{"compound": "Rh6CaAs4", "space_group": "P-6m2", "method": "DFT (r2SCAN)", "elastic constant C11 [GPa]": 292, "elastic constant C12 [GPa]": 129, "elastic constant C13 [GPa]": 144, "elastic constant C33 [GPa]": 254, "elastic constant C44 [GPa]": 57.7}
{"compound": "AlMgLa3S7", "space_group": "P63", "method": "DFT (r2SCAN)", "theoretical density [g cm⁻³]": 4.13, "ΔE vs. competing phases [meV/atom]": -15, "atomization energy per atom [eV atom⁻¹]": 5.30}
{"compound": "Ga3Cu2La", "space_group": "P6/mmm", "method": "AM05", "lowest zone-center optical phonon frequency (negative if imaginary) [cm⁻¹]": 84.00}
{"compound": "MoNa2OBr5", "space_group": "I4mm", "method": "hybrid DFT (HSE06)", "remark": "not the ground state", "calculated E_gap [eV]": 2.47}
{"compound": "CuMn2S3", "space_group": "Ibam", "method": "hybrid DFT (HSE06)", "calculated E_g^dir [eV]": 1.70}
{"compound": "Al2Ag2Y", "space_group": "I4/mmm", "method": "DFT (r2SCAN)", "Y 4d electron count per atom (filled states)": 2.0, "band center ε_4d − E_F of occupied Y states [eV]": -1.80, "Ag 4d electron count per atom (filled states)": 9.7, "band center ε_4d − E_F of occupied Ag states [eV]": -5.48, "Al 3p electron count per atom (filled states)": 2.6, "band center ε_3p − E_F of occupied Al states [eV]": -2.58}
{"compound": "LiCs2PS4", "space_group": "Fddd", "method": "r²SCAN+rVV10", "calculated E_gap [eV]": 3.06}
{"compound": "ZnAcGeI", "space_group": "R-3m", "method": "r²SCAN+rVV10", "basal-plane hole effective mass [m₀]": 1.3, "effective mass of holes in the c direction [m₀]": 25}
{"compound": "TiTaSe", "space_group": "P4/nmm", "method": "r²SCAN+rVV10", "⟨V_Bader⟩(Ti) [Å^3]": 11.2, "⟨V_Bader⟩(Ta) [Å^3]": 19.1, "⟨V_Bader⟩(Se) [Å^3]": 25.2}
{"compound": "Mg(IO3)2 (magnesium iodate)", "space_group": "P21", "method": "DFT (r2SCAN)", "maximum polar-mode LO frequency ω_LO [cm⁻¹]": 864}
{"compound": "SnFe2Br6Cl2", "space_group": "P-3", "method": "r²SCAN+U+rVV10", "net magnetic moment μ [μ_B/atom]": 0.00}
{"compound": "La2Pd2AsPO2", "space_group": "P4mm", "system": "at 600 K", "method": "DFT (r2SCAN)", "cubic-to-harmonic force ratio in percent at classical thermal displacements": 29, "percent of heat-carrying phonon scattering due to four-phonon processes": 25, "100 × κ_C/(κ_P + κ_C)": 12}
{"compound": "InAl5SbAs5", "space_group": "Cm", "method": "DFT (r2SCAN)", "hole effective mass (harmonic mean over directions) [m₀]": 0.239, "ω_max(Γ) of the simulation cell [cm⁻¹]": 380.9, "alloy formation enthalpy from the Cm parent compounds In6SbAs5 and Al6SbAs5 [meV/atom]": 7.503}
{"compound": "SnGeSi", "space_group": "P-3m1", "system": "+4.5% equibiaxial strain in (0001), other strain components zero", "method": "WC+SOC", "calculated E_gap [eV]": 0.00}
{"compound": "Zr3YF15", "space_group": "P-1", "method": "r²SCAN shifted to the HSE06 gap", "refractive index in the long-wavelength limit": 1.55, "optical dielectric constant": 2.40, "refractive index at 589 nm": 1.56, "long-wavelength birefringence": 0.017, "refractive-index anisotropy at 589 nm": 0.017, "Abbe number": 78}
{"compound": "Al2SrTe4", "space_group": "I422", "system": "(100) facet, d_slab = 12.3 Å", "method": "DFT (r2SCAN)", "E_vac − E_VBM [eV]": 5.81}